DFT results

crystal  symmetry  functional  remark  result
Sn₂Pd₈As  P4/mmm  r2SCAN meta-GGA  -  unit-cell volume 177.5 Å³; number of formula units Z 1
BiCd₂  P6₃/mmc  PET-OMAD-S (machine-learned potential)  -  conventional cell volume (6 atoms) 150.1 Å³
Ni5PtCu4Ga2  C2/m  BEEF-vdW  -  conventional cell volume (24 atoms) 297.1 Å³
Ni₆Pt₂Co₃FeV₄  C2  MACE-MPA-0 (machine-learned potential)  -  cell volume V (Z = 2) 388.4 Å³
Pt₂CoFeB₄  Pm  DFT-LDA  -  unit-cell volume (Z = 1) 72.57 Å³; volume per atom 9.072 Å³
GaFe₂PrSb  I4mm  DFT-LDA  doubtful  unit cell volume (Z = 2) 176.2 Å³
GaLiF₄  P4̄3m  PET-MAD-S 1.6 (machine-learned potential)  -  unit-cell volume 73.85 Å³; number of atoms in the cell 6; volume per atom 12.31 Å³
PdEuGe  Pnma  r2SCAN meta-GGA  -  volume of the conventional unit cell (Z = 4) 249.7 Å³
OsCuCa₃O₆  R3̄c  r2SCAN meta-GGA  -  cell volume (hexagonal axes, Z = 6) 809.8 Å³; volume per atom 12.27 Å³
BiLiF₆  R3̄  optB88-vdW  -  unit cell volume (hexagonal axes, Z = 3) 301.6 Å³
CsNbO3  R3m  mBEEF  -  cell volume V (hexagonal axes) 247.0 Å³; number of formula units Z 3
Na3SbTe3  P213  r²SCAN+rVV10  -  conventional cell volume (Z = 4) 865.8 Å³